Computed values

crystal & symmetry & method & near-Fermi-level density of states (DOS, window half-width ≈ 0.2 eV) [states/eV per atom] & direction-averaged Drude plasma frequency [eV] & ⟨ρλ⟩ (orientational average) [10⁻¹⁶ Ω m²] \\
\hline
TaB2 & Pmmn & r²SCAN & 0.448 & 4.720 & 10.70 \\